{"compound": "olivine-type Mg2GeSe4", "system": "evaluated at temperature T = 600 K", "method": "DFT (r2SCAN)", "median free path of the heat carriers [nm]": 18, "median group velocity v_g of the heat carriers [km/s]": 2.2, "κ-weighted median phonon relaxation time [ps]": 7.0}
{"compound": "IrBr3", "space_group": "#12", "system": "evaluated at temperature T = 300 K", "method": "r²SCAN+rVV10", "median free path of the heat carriers [nm]": 52, "median group velocity v_g of the heat carriers [km/s]": 1.8, "κ-weighted median phonon relaxation time [ps]": 27}
{"compound": "fluorite-type CoSi2", "space_group": "Fm-3m", "system": "at 300 K", "method": "DFT (r2SCAN)", "median free path of the heat carriers [nm]": 22, "median group velocity v_g of the heat carriers [km/s]": 4.0, "κ-weighted median phonon relaxation time [ps]": 4.9}
{"compound": "Ba2YBiO6", "space_group": "#12", "system": "evaluated at temperature T = 300 K", "method": "DFT (r2SCAN)", "median free path of the heat carriers [nm]": 2.6, "median group velocity v_g of the heat carriers [km/s]": 2.0, "κ-weighted median phonon relaxation time [ps]": 1.6}
{"compound": "CuMnHfS4", "space_group": "#74", "system": "evaluated at temperature T = 300 K", "method": "DFT (r2SCAN)", "median free path of the heat carriers [nm]": 85, "median group velocity v_g of the heat carriers [km/s]": 2.5, "κ-weighted median phonon relaxation time [ps]": 27}
{"compound": "AgIn5Te8", "space_group": "P-42m", "system": "at 600 K", "method": "r²SCAN+rVV10", "median free path of the heat carriers [nm]": 15, "median group velocity v_g of the heat carriers [km/s]": 1.2, "κ-weighted median phonon relaxation time [ps]": 11}
{"compound": "PtGaO4", "space_group": "#109", "system": "evaluated at temperature T = 600 K", "method": "DFT (r2SCAN)", "median free path of the heat carriers [nm]": 30, "median group velocity v_g of the heat carriers [km/s]": 3.3, "κ-weighted median phonon relaxation time [ps]": 7.4}
{"compound": "Y2MnSnO6", "space_group": "R3", "system": "at 600 K", "method": "r²SCAN+U", "median free path of the heat carriers [nm]": 24, "median group velocity v_g of the heat carriers [km/s]": 3.0, "κ-weighted median phonon relaxation time [ps]": 6.6}
{"compound": "ZnGa2S4", "space_group": "#111", "system": "evaluated at temperature T = 300 K", "method": "DFT (r2SCAN)", "median free path of the heat carriers [nm]": 130, "median group velocity v_g of the heat carriers [km/s]": 2.8, "κ-weighted median phonon relaxation time [ps]": 40}
{"compound": "Bi2TeS2", "space_group": "#160", "system": "evaluated at temperature T = 300 K", "method": "r²SCAN+rVV10", "median free path of the heat carriers [nm]": 41, "median group velocity v_g of the heat carriers [km/s]": 1.4, "κ-weighted median phonon relaxation time [ps]": 23}
{"compound": "L-LiTa3O8", "system": "evaluated at temperature T = 300 K", "method": "DFT (r2SCAN)", "median free path of the heat carriers [nm]": 33, "median group velocity v_g of the heat carriers [km/s]": 2.5, "κ-weighted median phonon relaxation time [ps]": 10}
{"compound": "zircon-type HoVO4", "system": "evaluated at temperature T = 600 K", "method": "DFT (r2SCAN)", "median free path of the heat carriers [nm]": 15, "median group velocity v_g of the heat carriers [km/s]": 2.9, "κ-weighted median phonon relaxation time [ps]": 4.8}